| Crystal | Symmetry | Theory | Result |
|---|---|---|---|
| SrPt2CuGa4 | R-3m, #166 | r²SCAN | Cu–Ga nearest-neighbor distance 2.58 Å; Pt–Ga nearest-neighbor distance 2.59 Å; Sr–Ga nearest-neighbor distance 3.20 Å |
| YMg2Sn | P4/mmm, #123 | r²SCAN | shortest Mg–Mg bond length 3.18 Å; Y–Sn nearest-neighbor distance 3.18 Å |
| La2Ru2Zn | C2/c, #15 | r²SCAN | La–Ru nearest-neighbor distance 2.51 Å; Ru–Zn nearest-neighbor distance 2.61 Å |
| Ca2IrN2 | I4/mmm, #139 | r²SCAN | Ir–N nearest-neighbor distance 1.85 Å; Ca–N nearest-neighbor distance 2.42 Å |
| Ta2Nb3B6 | Cmmm, #65 | r²SCAN | shortest B–B bond length 1.81 Å; Ta–B nearest-neighbor distance 2.37 Å; Nb–B nearest-neighbor distance 2.40 Å |
| Y10In3Sn3 | P-62m, #189 | r²SCAN | Y–Sn nearest-neighbor distance 3.10 Å; Y–In nearest-neighbor distance 3.11 Å |
| Sr2Pd5Ga3 | Ibam, #72 | r²SCAN | Pd–Ga nearest-neighbor distance 2.49 Å; Sr–Pd nearest-neighbor distance 3.23 Å |
| CeBiOSe2 | P4/nmm, #129 | r²SCAN | Ce–O nearest-neighbor distance 2.38 Å; Bi–Se nearest-neighbor distance 2.69 Å |
| Sc2TaCo2 | Immm, #71 | r²SCAN | shortest Co–Co bond length 2.23 Å; Ta–Co nearest-neighbor distance 2.43 Å; Sc–Co nearest-neighbor distance 2.82 Å |
| CaCr2P2 | I4/mmm, #139 | r²SCAN | Cr–P nearest-neighbor distance 2.38 Å; Ca–P nearest-neighbor distance 3.13 Å |
| Tl4MoF7 | C2/m, #12 | r2SCAN+U | Mo–F nearest-neighbor distance 2.05 Å; Tl–F nearest-neighbor distance 2.38 Å |
| ZrIrCuAl | F-43m, #216 | r²SCAN | Ir–Al nearest-neighbor distance 2.72 Å; Zr–Cu nearest-neighbor distance 2.72 Å; Zr–Ir nearest-neighbor distance 2.72 Å |
| Eu(TeO3)Br | Pnma, #62 | r²SCAN | Te–O nearest-neighbor distance 1.86 Å; Eu–O nearest-neighbor distance 2.23 Å; Eu–Br nearest-neighbor distance 2.99 Å |
| TaCo | P63/mmc | r²SCAN | shortest Co–Co bond length 2.33 Å; Ta–Co nearest-neighbor distance 2.47 Å |
| KCO2N6 | P-1, #2 | r²SCAN | O–N nearest-neighbor distance 1.24 Å; shortest N–N bond length 1.29 Å; C–N nearest-neighbor distance 1.32 Å; K–O nearest-neighbor distance 2.77 Å |
| Mg6Pd5Au | Cmmm | r²SCAN | Mg–Pd nearest-neighbor distance 2.73 Å; Mg–Au nearest-neighbor distance 2.77 Å |
| ZrMn6Al6 | Imm2, #44 | r²SCAN | shortest Mn–Mn bond length 2.48 Å; Mn–Al nearest-neighbor distance 2.57 Å; Zr–Al nearest-neighbor distance 2.95 Å |
| Mg3GeN | Pm-3m, #221 | r²SCAN | Mg–N nearest-neighbor distance 2.12 Å; Mg–Ge nearest-neighbor distance 3.00 Å |
| MgGa2 | Pbam, #55 | r²SCAN | shortest Ga–Ga bond length 2.54 Å; Mg–Ga nearest-neighbor distance 2.77 Å |
| Mn2SCl2 | P-3m1, #164 | r2SCAN+rVV10 | Mn–Cl nearest-neighbor distance 2.53 Å; Mn–S nearest-neighbor distance 2.58 Å |
| FrCr(SeO4)2 | R-3, #148 | r2SCAN+U | Se–O nearest-neighbor distance 1.62 Å; Cr–O nearest-neighbor distance 1.98 Å; Fr–O nearest-neighbor distance 3.19 Å |
| ordered YNi2In0.5Ga1.5 | P-4m2, #115 | r²SCAN | Ni–Ga nearest-neighbor distance 2.33 Å; Ni–In nearest-neighbor distance 2.53 Å; Y–Ni nearest-neighbor distance 3.10 Å |
| Ti2CrCoIr2Ga2 | P-4m2, #115 | r²SCAN | Co–Ga nearest-neighbor distance 2.59 Å; Ir–Ga nearest-neighbor distance 2.59 Å; Ti–Co nearest-neighbor distance 2.59 Å; Ti–Ir nearest-neighbor distance 2.59 Å; Ti–Cr nearest-neighbor distance 2.65 Å |
| AcTeF | P63/mmc, #194 | r2SCAN+rVV10 | Ac–F nearest-neighbor distance 2.56 Å; Ac–Te nearest-neighbor distance 3.45 Å |
| Tb6Ni2Ga | Immm | r²SCAN | shortest Ni–Ni bond length 2.43 Å; Tb–Ni nearest-neighbor distance 2.70 Å; Tb–Ga nearest-neighbor distance 2.99 Å |
| SrAu3Ge3 | P21/m | r²SCAN | Au–Ge nearest-neighbor distance 2.49 Å; Sr–Ge nearest-neighbor distance 3.17 Å |
| Li2CaPuCl8 | P-1, #2 | r2SCAN+rVV10 | Li–Cl nearest-neighbor distance 2.32 Å; Pu–Cl nearest-neighbor distance 2.56 Å; Ca–Cl nearest-neighbor distance 2.67 Å |
| Sc2Pd4CuSn | R-3m, #166 | r²SCAN | Sc–Pd nearest-neighbor distance 2.66 Å; Pd–Cu nearest-neighbor distance 2.71 Å; Pd–Sn nearest-neighbor distance 2.79 Å |
| Ti6Co2Rh | Immm, #71 | r²SCAN | Ti–Co nearest-neighbor distance 2.30 Å; Ti–Rh nearest-neighbor distance 2.54 Å |
| Fr2RbVF6 | R-3m, #166 | r2SCAN+U | V–F nearest-neighbor distance 1.95 Å; Rb–F nearest-neighbor distance 2.70 Å; Fr–F nearest-neighbor distance 3.30 Å |
| KUS3 | Pm-3m, #221 | r2SCAN+rVV10 | U–S nearest-neighbor distance 2.59 Å; K–S nearest-neighbor distance 3.66 Å |
| K6SrBr8 | Fm-3m, #225 | r2SCAN+rVV10 | Sr–Br nearest-neighbor distance 3.04 Å; K–Br nearest-neighbor distance 3.27 Å |